Simulation summary

compound; space group; system; method; result
Fr2LuAgBr6; Fm-3m, No. 225; -; r²SCAN+rVV10; "convex hull distance ΔE_hull 0.0 meV/atom; ρ 5.86 g/cm³; formation energy with SOC -1.775 eV per atom"
BiTeS; C2/m, No. 12; +3.6% strain applied along the [010] axis; PET-OMAD-S (machine-learned potential); frequency of the lowest Γ-point optical mode (negative values denote imaginary frequencies) 34.16 cm^-1